Computed values

[HSE06] FrLuSe2 (R-3m): volume = 32.3 Å³ per atom
[r2SCAN] MnGaAl(101) surface (P4_2/mmc), terminated by a half-occupied layer of Ga over Mn: surface energy = 1.69 J/m²
[r2SCANh] Ge3Te2Se (P3m1): net moment = 0.00 μB per atom
[r2SCAN] Y2Cu2Sn (Immm), 119Sn Mössbauer spectrum: isomer shift against CaSnO3 or SnO2 (Sn) = 1.56 mm/s, quadrupole splitting (Sn) = -0.07 mm/s, field gradient Vzz (Sn) = 0.87 ×10²¹ V/m², field gradient's asymmetry (Sn) = 0.27
[DD-r2SCANH] Cs2KCoC6N6 (Fm-3m): calculated band gap = 9.58 eV
[r2SCAN] beta-Ba3Y(BO3)3: electron Frohlich coupling = 4.25, electron polaron binding = 229 meV, electron polaron mass = 3.7 m_e, hole Frohlich coupling = 10.4, mean longitudinal polar phonon = 51 meV
[r2SCAN] strontium thiogallate (SrGa2S4) (Fddd): distance to the next valence band = 0.00 eV
[r2SCAN] Sc2ZnAl9 (P4/mmm): field gradient Vzz (Zn) = 1.91 ×10²¹ V/m², field gradient's asymmetry (Zn) = 0.00, quadrupole coupling size (Zn) = 5.62 MHz, highest NQR line (Zn) = 1.69 MHz
[r2SCAN] BaSnS3 (R-3c): lowest optical phonon at the zone centre (negative if imaginary) = 28.74 cm⁻¹
[r2SCAN] AuSn (Pnma), 119Sn Mössbauer spectrum: isomer shift against CaSnO3 or SnO2 (Sn) = 2.45 mm/s, quadrupole splitting (Sn) = 0.59 mm/s, field gradient Vzz (Sn) = -6.45 ×10²¹ V/m², field gradient's asymmetry (Sn) = 0.78
[r2SCAN+rVV10] aluminum monoselenide (AlSe) (P6_3mc): gap slope with pressure = -175 meV/GPa, calculated gap slope with log volume = 4.56 eV, calculated least direct gap slope with log volume = -0.08 eV, hydrostatic bulk modulus = 26.0 GPa
[r2SCAN] Y3HfSn8 (P-1): net moment = 0.00 μB per atom
[LDA] Zr6RuIn2 (P-62m): density of states within about 0.2 eV of the Fermi level = 1.218 states/eV per atom
[LAK] MnGaSn (I4mm), +1.5% biaxial strain in the (001) plane, other dimensions held: net moment = 0.00 μB per atom
[r2SCAN shifted to the HSE06 gap] europium molybdate (Eu2Mo3O12) (C2/c): refractive index at 589 nm (along b) = 2.08, refractive index at 589 nm (at 33° from c) = 2.12, refractive index at 589 nm (at 15° from a) = 2.15
[r2SCAN] NpOS (P4/nmm), 237Np Mössbauer spectrum: isomer shift against NpAl2 (Np) = -2 mm/s
[LDA] Sr2MgZn (R3m) (remark: doubtful: it relaxed to a cell whose proportions differ from the given one's by over 8%): volume = 34.6 Å³ per atom
[optB88-vdW] Ru2N (I4_1/amd): calculated band gap = 0.00 eV
[HSE06] hexagonal lanthanum oxide (P-3m1), complex of a fluorine-for-oxygen substitution and interstitial oxygen (remark: F_O–O_i(-1) has rearranged away from the named sites): binding energy (positive if they attract) (Fermi level at mid-gap) = 1.17 eV
[r2SCAN] Zr2TaRh3 (Immm): states at Fermi level with spin-orbit coupling = 0.41 per eV per atom, cohesive energy with spin-orbit coupling = 6.50 eV/atom
[r2SCAN] NbTe2 on β-Ga2O3(001): interface energy = 1.11 J/m²
[r2SCAN with HSE06 band edges] Cu2ZnSnS4 (I-4), Sn on Zn's site (remark: further charges may be stable): zero phonon line (electron capture at charge +2) = 0.68 eV, relaxation energy (electron capture at charge +2) = 0.42 eV, mean phonon energy (electron capture at charge +2) = 28 meV, lower bound on the Huang Rhys factor (electron capture at charge +2) = 15.2, classical barrier to nonradiative capture (electron capture at charge +2) = 0.04 eV
[HSE06+BSE] sodium cyanide (NaCN) (R3m): binding energy of the lowest direct exciton = 2.674 eV, energy of the lowest bright exciton = 4.588 eV, refractive index at 589 nm with excitons = 1.655 [lab value: NaCN (Fm-3m): refractive index = 1.452 (at 589 nm, 298 K)]
[r2SCAN] Ti2InS (R3m): electrons per atom (filled shells, S 3p) = 4.4, band centre from the Fermi level (filled shells, S 3p) = -6.33 eV
[PBEsol] SrPtZn2Si (I4mm): volume = 18.8 Å³ per atom
[r2SCAN+rVV10] copper monotelluride (CuTe) (P-3m1): states at the Fermi level per eV per atom of its element (Cu 3d) = 0.26, states at the Fermi level per eV per atom of its element (Te 5s) = 0.008, states at the Fermi level per eV per atom of its element (Te 5p) = 0.73
[r2SCAN+U] K11LiMn4O16 (I-42m): mean spins with what they induce (Mn) = 2 μB
[SevenNet-l3i5 (machine-learned potential)] CsMg4SbBi2 (P4/mmm): lowest optical phonon at the zone centre (negative if imaginary) = 24.63 cm⁻¹
[r2SCAN] MgAu4Al2 (P6_3/mmc): interband ε2 (0.5 eV) = 47, interband ε2 (0.75 eV) = 33, interband ε2 (1 eV) = 43, interband ε2 (1.25 eV) = 54, interband ε2 (1.5 eV) = 44, interband ε2 (2 eV) = 29
[revTPSS] CaCo2As2 (I4/mmm): volume = 15.8 Å³ per atom
[r2SCAN with HSE06 band edges] rock salt magnesium selenide, scandium-for-magnesium substitution (remark: further charges may be stable): unpaired electrons (charge +1) = 0.00, unpaired electrons (charge 0) = 1
[r2SCAN] KPdU2S4 (Cmcm): site moments (Pd) = -0.10 μB, site moments (U) = 2.27 μB